Simulation summary

Calculations on a R-3m Bi(0001)/P4/mmm TiAl(110) stack with r²SCAN+rVV10 yield an ideal work of separation (W_sep) of 1.26 J m-2, a shortest nearest-neighbour distance across the interface of 2.84 Å and a ΔΦ (film relative to the substrate) of 0.0768 eV.

Calculations on K2LiCoH6 (P-3m1) with r²SCAN shifted to the HSE06 gap yield a photon energy hν at the 1 per micron onset of direct absorption of 4.75 eV, a theoretical optical absorption onset relative to E_g of 0.23 eV, a photon energy hν at the 10 per micron onset of direct absorption of 6.50 eV, an optical absorption coefficient for vertical transitions at a wavelength of 589 nm of 0.00 per μm and an ideal solar cell efficiency for a 0.5 μm thick absorber with direct absorption only of 0.0 %.

Calculations on WRh2 (Cmcm) with PBEsol yield an electronic DOS in a window of about ±0.2 eV centered on the Fermi energy of 0.645 states/eV per atom, a shear modulus (VRH average) of 160.3 GPa, an E_Hill of 411.9 GPa, a Voigt-Reuss-Hill Poisson ratio ν_VRH of 0.285, a longitudinal acoustic velocity (polycrystalline average) of 5.897 km s⁻¹ and an aggregate shear-wave velocity V_S of 3.235 km s⁻¹.

With r²SCAN+rVV10 with HSE06 band edges, we obtain for a Cd-on-Mg antisite defect in MgCd4S5 (R3m) (under the most favorable growth conditions for the defect) (remark: Its formation energy is below zero at every Fermi level, so either the crystal takes up this defect in bulk, or a competing phase that would limit it isn't listed) a defect formation enthalpy with the Fermi energy at midgap of -0.11 eV.

With r²SCAN+rVV10, we obtain for an I4mm Pb2ZrTiO6(110) [perovskite (100)]/F-43m ZnSe(100) stack an ideal work of separation (W_sep) of 1.08 J m-2 and a shortest nearest-neighbour distance across the interface of 1.89 Å.

Calculations on amorphous 46.4HfO2-43.1ZrO2-10.5Al2O3 (mol%) with r²SCAN with HSE06's shift (remark: a learned potential made the glass) yield a theoretical E_g (Tauc) of 5.287 eV and a RI at 633 nm of 2.084.

Calculations on BaNiSi2 (Pmmn) with r2SCAN yield a minimum Ni–Si interatomic distance of 2.34 Å and a minimum Ba–Si interatomic distance of 3.29 Å.

Calculations on SrIr2PdGa4 (R-3m) with r2SCAN yield an orbital-resolved DOS at E_F for Sr 4d (eV⁻¹ per Sr atom) of 0.38, an orbital-resolved DOS at E_F for Ir 5d (eV⁻¹ per Ir atom) of 0.48, an orbital-resolved DOS at E_F for Pd 4d (eV⁻¹ per Pd atom) of 0.21, an orbital-resolved DOS at E_F for Ga 4s (eV⁻¹ per Ga atom) of 0.039 and an orbital-resolved DOS at E_F for Ga 4p (eV⁻¹ per Ga atom) of 0.26.